Calculated properties

At the r2SCAN level, monoclinic MgHg2PbTe2S2 [C2] (remark: doubtful: the cell and its end members may not have kept one structure) shows a ΔE_mix vs. I-4 PbHg2MgTe4 and I-4 PbHg2MgS4 of 1.911 meV/atom.